Calculations on the (221) facet of triclinic CuWO₄ [P1̄] (terminated by half a plane of O over half a plane of O and CuO, from the bulk band edges) with DFT-r2SCAN yield a surface electron affinity χ of 5.89 eV.